{"compound": "MgHgPb2As3P", "space_group": "No. 1", "method": "HSE06", "cell volume V [Å³]": 230.0, "number of atoms in the cell": 8}
{"compound": "ScSb2", "space_group": "No. 140", "method": "MACE-MPA-0 (machine-learned potential)", "cell volume V [Å³]": 300.9, "number of formula units Z": 4, "volume per atom [Å³]": 25.07}
{"compound": "Cu2ZnGeTe3Se", "space_group": "No. 8", "method": "HSE06+D3", "cell volume V (16 atoms) [Å³]": 396.0, "volume per atom [Å³]": 24.75}
{"compound": "PtNiAgAl3", "space_group": "No. 99", "method": "PBEsol", "cell volume V [Å³]": 83.90, "number of formula units Z": 1}
{"compound": "Ga5AlP4As2", "space_group": "No. 156", "method": "PBEsol", "cell volume V [Å³]": 254.7, "number of formula units Z": 1}
{"compound": "CsKNa2TeSe", "space_group": "No. 6", "method": "HSE06", "cell volume V [Å³]": 418.4, "number of atoms in the cell": 12}
{"compound": "Rb3SmEr2S6", "space_group": "C2/m", "method": "r2SCAN+rVV10", "cell volume V (24 atoms) [Å³]": 646.3}
{"compound": "Sr2Bi2O7", "space_group": "No. 74", "method": "r2SCAN", "cell volume V [Å³]": 666.6, "number of atoms in the cell": 44, "volume per atom [Å³]": 15.15}
{"compound": "CdMg4SSe4", "space_group": "No. 119", "method": "HSE06", "cell volume V [Å³]": 521.8, "number of atoms in the cell": 20}
{"compound": "Na4ZnP2", "space_group": "No. 166", "method": "r2SCAN+rVV10", "cell volume V (hexagonal axes) [Å³]": 514.7, "number of formula units Z": 3, "volume per atom [Å³]": 24.51}
{"compound": "Sr2Pt2Zn", "space_group": "Immm", "method": "r2SCAN", "cell volume V [Å³]": 234.0, "number of formula units Z": 2}
{"compound": "ordered Mg0.4Cd0.6S", "space_group": "No. 166", "method": "PBEsol", "cell volume V (hexagonal axes, 30 atoms) [Å³]": 565.5}
{"compound": "LiCa2LaTi4O12", "space_group": "I4/mmm", "method": "PET-OMat-S (machine-learned potential)", "cell volume V [Å³]": 471.3, "number of formula units Z": 2, "volume per atom [Å³]": 11.78}
{"compound": "Ti4CuAg", "space_group": "No. 65", "method": "EAM (force field)", "remark": "doubtful: it relaxed to a cell whose proportions differ from the given one's by over 8%", "cell volume V [Å³]": 203.7, "number of atoms in the cell": 12}
{"compound": "Fe64NiSi63", "space_group": "No. 221", "method": "PBEsol", "cell volume V (Z = 1) [Å³]": 1303}
{"compound": "Ti5Mo3C2N2", "space_group": "No. 5", "method": "PBEsol", "cell volume V [Å³]": 297.8, "number of atoms in the cell": 24}